TiIrSi (Pnma, No. 62) was studied in r²SCAN, where its DOS(EF) (with SOC) equals 0.75 per eV per atom and its cohesive energy including spin-orbit coupling equals 6.29 eV/atom.

Within r²SCAN, LaCu4Al (Cmmm, No. 65) is found to have an ε″ (interband, 0.5 eV) of 102, an ε″ (interband, 0.75 eV) of 64, an ε″ (interband, 1 eV) of 44, an ε″ (interband, 1.25 eV) of 28, an ε″ (interband, 1.5 eV) of 20 and an ε″ (interband, 2 eV) of 8.5.

Within PET-OMat-S (machine-learned potential), BaCu4P2 (R-3m, No. 166) is found to have an elastic stiffness coefficient c44 of 30.75 GPa, a Poisson's ratio νH in the Hill approximation of 0.360, an aggregate compressional wave velocity VP of 4.370 km s⁻¹, a speed of sound (shear waves, polycrystal) of 2.046 km s⁻¹ and a Debye temperature from elastic constants of 267.7 K.

Cu2ZnSnS4 (P-42c, No. 112) was studied in DD-RSH-CAM, where its computed minimum vertical band gap equals 1.678 eV.